First-principles data

r²SCAN+rVV10 gives P42/mnm RuO2(101) on I-42d CuBS2(110) a shortest distance across of 1.34 Å and an interface dipole of 0.10 eV.
r²SCAN+rVV10 predicts that Pn-3m SiC2N4(100) on Fm-3m PbS(100) has a shortest distance across of 2.09 Å.
r²SCAN+rVV10 predicts that tetragonal NbP(001) on top of cubic ZrC(100), lattice match 2 has a shortest distance across of 2.25 Å.
r²SCAN+rVV10 predicts that cubic ZrMo$_2$(110) on top of orthorhombic Sb$_2$S$_3$(100), lattice match 2 has a shortest distance across of 2.37 Å and an interface dipole of -0.505 eV.
r²SCAN+rVV10 predicts that monoclinic Nb$_2$Se$_3$(10-1) on top of monoclinic Ta$_2$O$_5$(111) has a shortest distance across of 2.30 Å and an interface dipole of -0.18 eV.
r²SCAN+rVV10 gives fcc Cu(110) on top of rhombohedral B$_6$P(10-11) a shortest distance across of 2.01 Å and an interface dipole of -1.07 eV.
r²SCAN+rVV10 predicts that face-centered cubic Au(111) on top of tetragonal ZnF$_2$(100), lattice match 2 has a shortest distance across of 2.66 Å and an interface dipole of -0.234 eV.
r²SCAN+rVV10 gives face-centered cubic Al(111) on top of B3 AlSb(110) a shortest distance across of 2.61 Å and an interface dipole of -0.266 eV.
r²SCAN+rVV10 gives cubic Si(111) on top of orthorhombic YF$_3$(101) a shortest distance across of 1.74 Å.
r²SCAN+rVV10 predicts that cubic CoSi$_2$(111) on top of trigonal SrMg$_2$Sb$_2$(0001) has a shortest distance across of 2.63 Å and an interface dipole of 1.43 eV.
r²SCAN+rVV10 predicts that face-centered cubic Rh(100) on top of cubic LiCl(100) has a shortest distance across of 2.57 Å and an interface dipole of 1.57 eV.
r²SCAN+rVV10 gives cubic Cu$_3$TaSe$_4$(110) on top of cubic CdTe(110) a shortest distance across of 2.46 Å.
r²SCAN+rVV10 predicts that cubic Cu$_3$Au(100) on top of tetragonal WO$_3$(001) has a shortest distance across of 2.05 Å and an interface dipole of -1.55 eV.
r²SCAN+rVV10 gives orthorhombic ScGe$_2$(010) on top of orthorhombic MoO$_3$(100) a shortest distance across of 1.97 Å and an interface dipole of -3.78 eV.
r²SCAN+rVV10 predicts that tetragonal FePt(001) on top of spinel ZnCr$_2$O$_4$(100) has a shortest distance across of 1.89 Å and an interface dipole of -0.93 eV.
r²SCAN+rVV10 predicts that P63/mmc Ti(0001) on P21/c Ba2TiO4(10-1) has a shortest distance across of 1.98 Å and an interface dipole of 3.05 eV.